Computed values

Crystal; Space group; System; expt.; Theory; Result
TlIn3S5; C2/m; electrons; -; r2SCAN+SOC; "Seebeck coefficient (1e+18 cm⁻³ doping, 900 K) -703 uV/K; Seebeck coefficient (1e+19 cm⁻³ doping, 900 K) -505 uV/K; Seebeck coefficient (1e+20 cm⁻³ doping, 900 K) -310 uV/K; Seebeck coefficient (1e+21 cm⁻³ doping, 900 K) -132 uV/K"
HgZn4S2Te3; Cm; -2.25% equibiaxial strain in (001); -; vdW-DF3-opt2; computed VBM–CBM gap 0.39 eV
MnCo2Sn3; Cmmm; -; -; DFT-r2SCAN; "electric field gradient V_zz at Mn -4.45 ×10²¹ V/m²; manganese electric field gradient (EFG) asymmetry parameter 0.60; size of the Mn NMR quadrupolar coupling C_Q 35.5 MHz; frequency of the uppermost Mn NQR line 10.0 MHz; electric field gradient V_zz at Co 2.74 ×10²¹ V/m²; cobalt electric field gradient (EFG) asymmetry parameter 0.79"
AuSn; Pnma; -; -; DFT-r2SCAN; ρλ along the worst axis 9.82 ×10⁻¹⁶ Ω m²
Sc4CoNi2Au; R-3m; -; -; DFT-r2SCAN; total magnetic moment per atom 0.00 μB per atom
hexagonal GaS (0001)/tetragonal La2O2Te (101) junction; -; -; -; r2SCAN+rVV10; "W_sep 0.35 J/m2; shortest nearest-neighbor distance across the interface 3.14 Å; interface dipole potential step ΔV 1.20 eV"
hexagonal close-packed iridium; -; +1.2% equibiaxial strain in (11-20); -; PET-OMat-S (machine-learned potential); "ΔE vs. the undeformed cell 7.523 meV/atom; average of the two in-plane principal stresses (tension taken as positive) 6.812 GPa"
LaScO3/BaZr0.5Sn0.5O3 heterostructure, pseudomorphic on BaZr0.5Sn0.5O3(001); -; -; -; a dielectric-dependent hybrid+SOC; "valence band offset ΔE_v (positive if lower in BaZr0.5Sn0.5O3) 0.459 eV; computed band gap of LaScO3 5.96 eV; computed band gap of BaZr0.5Sn0.5O3 6.44 eV"
PbGe3O8; P-3m1; -; -; r2SCAN+rVV10; bulk modulus B_0 174 GPa
Cs2NaSbO4; I-4; at 2 GPa; -; HSE06+BSE; "binding energy E_bind of the lowest momentum-direct exciton 1.345 eV; optical gap (lowest bright exciton) 3.898 eV; index of refraction at 589 nm (excitons included) 1.858"
LaRh6SiAs3; P-6m2; -; -; DFT-r2SCAN; density of states at the Fermi level 0.48 per eV per atom
Li4IrO5; I4/m; -; -; DFT-r2SCAN; "density 5.78 g/cm³; energy relative to competing phases 54 meV/atom; E_coh per atom 4.40 eV per atom"
Bi2Te3 (bismuth telluride); -; atomically thin sheet; -; BLYP; EA 3.87 eV
ordered Sr0.5Ca0.5O; R-3m; temperature: 300, grain: 20, mass of: Sr, mass: 40.1; -; Boltzmann equation in r2SCAN, with Sr's mass set to 40.1; "relative coherence contribution to the lattice thermal conductivity at room temperature (BTE, r2SCAN, one element's mass changed) 1.68 %; four-phonon contribution to the total scattering rate of heat-carrying phonons at room temperature with one element's mass modified (BTE, r2SCAN) 11.9 %; mean free path above which phonons carry half of the heat at room temperature (Boltzmann transport equation, r²SCAN, altered mass for one element) 20.2 nm; κ_L along a at room temperature (BTE, r2SCAN, one element's mass modified) 13.01 W m⁻¹ K⁻¹; b-axis lattice thermal conductivity at room temperature (BTE, r2SCAN) with the atomic mass of one element changed 13.01 W m⁻¹ K⁻¹; r²SCAN Boltzmann transport lattice thermal conductivity κ_lat along c at room temperature with an artificial mass for one element 14.32 W m⁻¹ K⁻¹"
LiBeSb; P63mc; -; -; DFT-r2SCAN; "⟨q_Bader⟩(Li) 0.88 e; ⟨q_Bader⟩(Be) 1.34 e; ⟨q_Bader⟩(Sb) -2.22 e"
Zn2Cd2SSeTe2; Amm2; -1.6% equibiaxial strain in (001); -; DFT-PBEsol; electron band mass 0.07 m0
ordered Sr3Sb0.5P1.5; P21/m; -; -; HSE06+SOC; "σ/τ (undoped, best-conducting axis, 900 K) 0.0059 ×10¹⁸ per Ω m s; relaxation-time-normalized conductivity at 900 K (undoped, second-highest principal value) 0.0013 ×10¹⁸ per Ω m s; undoped conductivity-to-relaxation-time ratio in the third most conductive principal direction at 900 K 0.00089 ×10¹⁸ per Ω m s"
Fe6BP2; P-62m; -; -; DFT-r2SCAN; density 7.24 g/cm³
Ni4B3; Pnma; at 9 GPa; -; DFT-r2SCAN; N(E) within ~0.4 eV of E_F 0.316 states/eV per atom
Ba2ThTiS6; C2/m; -; -; r2SCAN+rVV10; V/N 25.9 Å³/atom
FrCm(SO4)2; P-3; -; -; DFT-r2SCAN; V/N 18.9 Å³/atom
ZrTi3Ir4; P4/mmm; -; -; DFT-r2SCAN; bulk modulus B_0 226 GPa
Ra3PI2; C2/m; -; -; r2SCAN+rVV10; density of states at the Fermi level 0.46 per eV per atom
RbNaCa2Nb4O13; P4/mmm; -; -; DFT-r2SCAN; effective mass of conduction electrons within the a–b plane 0.31 m0
CsNaMoS4; P21/m; -; -; DFT-HSE06; computed VBM–CBM gap 2.16 eV
In3Al2Sb3As2; Cm; -; -; DFT-HSE06; computed VBM–CBM gap 0.81 eV
Ca2Co2O5; Pnma; -; -; r2SCAN+U; formation energy from the elements -2.12 eV per atom
Sc5Ag4Sn; P4/mmm; at the lattice parameters of Sc5Ag4Al; -; DFT-r2SCAN; "avg. NN distance r_NN 2.936 Å; average distance from the Sn site to its 8 nearest neighbors 3.055 Å"
GaAlS3; C2/m; -; -; r2SCAN+rVV10; formation energy from the elements -0.93 eV per atom
Y2RhSbO7; Imma; -; -; DFT-r2SCAN; "mean vibrational wavenumber of the Y sublattice 174 cm^-1; mean vibrational wavenumber of the Rh sublattice 251 cm^-1; mean vibrational wavenumber of the Sb sublattice 249 cm^-1; mean vibrational wavenumber of the O sublattice 458 cm^-1"
β-magnesium silicide; -; -; band gap 0.77 eV (antifluorite, 0 K); DFT-HSE06; computed VBM–CBM gap 0.56 eV
Y6WO12; R-3; -; -; DFT-r2SCAN; bulk modulus B_0 156 GPa